Cr2Ir in Cmcm, +3% biaxial strain in the (001) plane
functional: r2SCAN meta-GGA
longest Cr bond length in the first coordination shell: 2.984 Å
out-of-plane strain normal to (001): -2.578 %